Simulation summary

formula; space group; method; result
CuMg2AlSe4; #121; DFT-r2SCAN; "electron density of states mass 0.19 m_e; effective density of conduction states at 300 K 2.1e+18 per cm³; distance to the next conduction band 0.53 eV; hole mass 3.3 m_e; hole density of states mass 3.8 m_e; effective density of valence states at 300 K 1.9e+20 per cm³"
Nb3ICl7; #156; r2SCAN+rVV10; "electron density of states mass 7.5 m_e; effective density of conduction states at 300 K 5.2e+20 per cm³; distance to the next conduction band of its spin 0.19 eV; hole mass 5.2 m_e; hole density of states mass 3.9 m_e; effective density of valence states at 300 K 1.9e+20 per cm³"
Cs2Se2S; #36; r2SCAN+rVV10; "electron density of states mass 0.87 m_e; effective density of conduction states at 300 K 2e+19 per cm³; distance to the next conduction band 0.98 eV; hole mass 5.5 m_e; hole density of states mass 7.9 m_e; effective density of valence states at 300 K 5.6e+20 per cm³"
cubic perovskite potassium trifluorozincate; -; DFT-r2SCAN; "electron density of states mass 0.46 m_e; effective density of conduction states at 300 K 7.9e+18 per cm³; distance to the next conduction band 4.64 eV; hole mass 1.3 m_e; hole density of states mass 8.2 m_e; effective density of valence states at 300 K 5.9e+20 per cm³"
AlV3O9; #15; DFT-r2SCAN; "electron density of states mass 5.1 m_e; effective density of conduction states at 300 K 2.9e+20 per cm³; distance to the next conduction band 0.04 eV; hole mass 7.0 m_e; hole density of states mass 10 m_e; effective density of valence states at 300 K 8e+20 per cm³"
Na5AuO2Se; #123; DFT-r2SCAN; "electron density of states mass 1.6 m_e; effective density of conduction states at 300 K 5e+19 per cm³; distance to the next conduction band 1.98 eV; hole mass 2.1 m_e; hole density of states mass 3.4 m_e; effective density of valence states at 300 K 1.6e+20 per cm³"
HfTiSi2O8; #119; DFT-r2SCAN; "electron density of states mass 11 m_e; effective density of conduction states at 300 K 8.9e+20 per cm³; distance to the next conduction band 0.48 eV; hole mass 2.3 m_e; hole density of states mass 2.9 m_e; effective density of valence states at 300 K 1.2e+20 per cm³"
Ca2BiO4; Fd-3m; DFT-r2SCAN; "electron density of states mass 1.0 m_e; effective density of conduction states at 300 K 2.7e+19 per cm³; distance to the next conduction band of its spin 0.22 eV; hole mass 3.1 m_e; hole density of states mass 4.5 m_e; effective density of valence states at 300 K 2.4e+20 per cm³"
Fe3O2(BO3); Pnma; r2SCAN+U; "electron density of states mass 11 m_e; effective density of conduction states at 300 K 9.4e+20 per cm³; distance to the next conduction band of its spin 0.00 eV; hole mass 5.6 m_e; hole density of states mass 9.4 m_e; effective density of valence states at 300 K 7.2e+20 per cm³"
Fe3Te3O9(TeO3); #14; r2SCAN+U; "electron density of states mass 19 m_e; effective density of conduction states at 300 K 2.1e+21 per cm³; distance to the next conduction band of its spin 0.00 eV; hole mass 6.0 m_e; hole density of states mass 9.2 m_e; effective density of valence states at 300 K 7e+20 per cm³"
Na4Sr2GeP4; #9; r2SCAN+rVV10; "electron density of states mass 0.29 m_e; effective density of conduction states at 300 K 4e+18 per cm³; distance to the next conduction band 0.88 eV; hole mass 0.91 m_e; hole density of states mass 1.0 m_e; effective density of valence states at 300 K 2.7e+19 per cm³"
Na2Ba4Tc2O11; Amm2; DFT-r2SCAN; "electron density of states mass 2.2 m_e; effective density of conduction states at 300 K 8.4e+19 per cm³; distance to the next conduction band of its spin 0.05 eV; distance to the conduction bottom of the other spin 0.36 eV; hole mass 4.8 m_e; hole density of states mass 3.6 m_e"
BaPtS6; #2; r2SCAN+rVV10; "electron density of states mass 2.9 m_e; effective density of conduction states at 300 K 1.2e+20 per cm³; distance to the next conduction band 0.56 eV; hole mass 1.3 m_e; hole density of states mass 4.1 m_e; effective density of valence states at 300 K 2.1e+20 per cm³"
LiNdP4N8; Pnma; DFT-r2SCAN; "electron density of states mass 2.9 m_e; effective density of conduction states at 300 K 1.3e+20 per cm³; distance to the next conduction band 0.00 eV; hole mass 3.9 m_e; hole density of states mass 6.4 m_e; effective density of valence states at 300 K 4e+20 per cm³"
Sn2SiSe4; P21/c; r2SCAN+rVV10; "electron density of states mass 0.95 m_e; effective density of conduction states at 300 K 2.3e+19 per cm³; distance to the next conduction band 0.09 eV; hole mass 0.56 m_e; hole density of states mass 0.60 m_e; effective density of valence states at 300 K 1.2e+19 per cm³"
Mg3HgS4; P-43m; DFT-r2SCAN; "electron density of states mass 0.24 m_e; effective density of conduction states at 300 K 2.9e+18 per cm³; distance to the next conduction band 1.75 eV; hole mass 1.4 m_e; hole density of states mass 5.4 m_e; effective density of valence states at 300 K 3.1e+20 per cm³"
CsUCl6; R-3m; r2SCAN+U; "electron density of states mass 13 m_e; effective density of conduction states at 300 K 1.2e+21 per cm³; distance to the next conduction band of its spin 0.00 eV; hole density of states mass 26 m_e; effective density of valence states at 300 K 3.4e+21 per cm³; distance to the next valence band of its spin 0.17 eV"
RbTmP4O12; #14; DFT-r2SCAN; "electron density of states mass 0.52 m_e; effective density of conduction states at 300 K 9.4e+18 per cm³; distance to the next conduction band 0.92 eV; hole mass 34 m_e; hole density of states mass 18 m_e; effective density of valence states at 300 K 1.9e+21 per cm³"
σ-nickel(II) pyrophosphate; -; r2SCAN+U; "electron density of states mass 24 m_e; effective density of conduction states at 300 K 3e+21 per cm³; distance to the next conduction band of its spin 0.00 eV; hole mass 9.2 m_e; hole density of states mass 8.8 m_e; effective density of valence states at 300 K 6.5e+20 per cm³"
MgMn2Si4O12; #5; r2SCAN+U; "electron density of states mass 2.0 m_e; effective density of conduction states at 300 K 7.3e+19 per cm³; distance to the next conduction band of its spin 2.27 eV; distance to the conduction bottom of the other spin 0.33 eV; hole mass 4.3 m_e; hole density of states mass 3.8 m_e"
cubic scandia; -; DFT-r2SCAN; "electron density of states mass 1.1 m_e; effective density of conduction states at 300 K 3.1e+19 per cm³; distance to the next conduction band 0.44 eV; hole mass 3.5 m_e; hole density of states mass 11 m_e; effective density of valence states at 300 K 8.9e+20 per cm³"
Rb5EuMo4O16; #10; DFT-r2SCAN; "electron density of states mass 11 m_e; effective density of conduction states at 300 K 8.7e+20 per cm³; distance to the next conduction band of its spin 3.54 eV; distance to the conduction bottom of the other spin 3.61 eV; hole mass 8.0 m_e; hole density of states mass 5.6 m_e"
BaNi(PO4)2; P-3; r2SCAN+U; "electron density of states mass 26 m_e; effective density of conduction states at 300 K 3.3e+21 per cm³; distance to the next conduction band 0.00 eV; hole mass 4.6 m_e; hole density of states mass 17 m_e; effective density of valence states at 300 K 1.7e+21 per cm³"
C9H13FN6O3; #2; r2SCAN+rVV10; "electron density of states mass 3.7 m_e; effective density of conduction states at 300 K 1.8e+20 per cm³; distance to the next conduction band 0.01 eV; hole mass 8.2 m_e; hole density of states mass 6.0 m_e; effective density of valence states at 300 K 3.7e+20 per cm³"